A neutral C interstitial in IrRh5S8 (I-4m2) (28-atom cell, from the pure elements) was studied in r2SCAN+D3(BJ) (remark: doubtful), where its defect formation energy equals 2.69 eV.

Within DFT (LDA), neutral Al_Sc in Sc2Ga2Al (P4/mbm, tetragonal) (30-atom supercell, elemental reference states) (remark: doubtful: it includes the strain energy of another functional's geometry) is found to have a defect formation energy of 2.05 eV.

Neutral Cu_In in CuIn2AsTe2 (I-4m2, tetragonal) (30-atom supercell, elemental reference states) was studied in PET-OMAD-S (machine-learned potential), where its defect formation energy equals 1.03 eV.

Neutral N_i in V2AlN (R-3m, rhombohedral) (28-atom supercell, elemental reference states) was studied in MACE-MPA-0 (machine-learned potential), where its defect formation energy equals -1.75 eV.